Computed values

| Formula | Symmetry | Method | Result | observed |
|---|---|---|---|---|
| alpha-MoCl₃ | - | r2SCAN+U+rVV10 | density 3.45 g/cm³; energy above competing phases -314 meV/atom | density 3.74 g/cm³ (α) |
| orthorhombic K₂PtP₂ | Cmcm | r²SCAN | density 4.21 g/cm³; energy above competing phases 20 meV/atom; cohesive energy 3.49 eV/atom | - |
| tetragonal ThIr₃P | I4mm | PBEsol | density 16.41 g/cm³; states at Fermi level 0.65 per eV per atom | - |
| hexagonal Hf₃C₂As | P6₃/mmc | PBEsol | density 12.25 g/cm³; states at Fermi level 0.36 per eV per atom | - |
| rhombohedral CaGaSnN₃ | R3m | r²SCAN | density 5.95 g/cm³; energy above competing phases 48 meV/atom; cohesive energy 4.33 eV/atom | - |
| rhombohedral RbK₂TbCl₆ | R3 | r²SCAN | density 2.66 g/cm³ | - |
| Li2AuBi | F-43m | r²SCAN | density 9.10 g/cm³; cohesive energy 2.68 eV/atom; states at Fermi level 0.099 per eV per atom | - |
| orthorhombic Cs₂CuPaS₄ | Fddd | r2SCAN+rVV10 | density 4.28 g/cm³; energy above competing phases 204 meV/atom; cohesive energy 4.39 eV/atom | - |
| tetragonal LaIrGe₃ | I4mm | r²SCAN | density 9.12 g/cm³; energy above competing phases -57 meV/atom; cohesive energy 5.31 eV/atom; states at Fermi level 0.28 per eV per atom | - |
| orthorhombic Ag₂TeI₆ | Fdd2 | r²SCAN | density 5.13 g/cm³; energy above competing phases 19 meV/atom; cohesive energy 1.92 eV/atom | - |
| cubic RbK₃I₄ | Pm-3m | PBEsol | density 3.301 g/cm³; mean distance to the nearest neighbour 3.548 Å; lattice constant a 7.097 Å; mean distance from K to its 6 nearest neighbours 3.548 Å; mean distance from Rb to its 6 nearest neighbours 3.548 Å | - |
| orthorhombic LaNi₃Pt₂ | Cmmm | r²SCAN | density 12.31 g/cm³; energy above competing phases -17 meV/atom; cohesive energy 5.48 eV/atom; states at Fermi level 0.64 per eV per atom | - |
| orthorhombic LuBiO₃ | Pnma | r2SCAN+rVV10 | density 10.07 g/cm³; energy above competing phases 26 meV/atom; cohesive energy 5.74 eV/atom | - |
| rhombohedral Ba₂AsI | R-3m | r2SCAN+rVV10 | density 4.80 g/cm³; energy above competing phases -69 meV/atom; cohesive energy 4.00 eV/atom | - |
| orthorhombic TiNb₂ | Fmmm | r²SCAN | density 7.29 g/cm³; cohesive energy 5.82 eV/atom; states at Fermi level 1.254 per eV per atom | - |
| orthorhombic Na₂SrSnS₄ | Fmm2 | r2SCAN+rVV10 | density 3.40 g/cm³; energy above competing phases 48 meV/atom; cohesive energy 3.86 eV/atom | Na2SrSnS4 (trigonal, R3c): density 3.248 g/cm³ (calculated from X-ray cell) |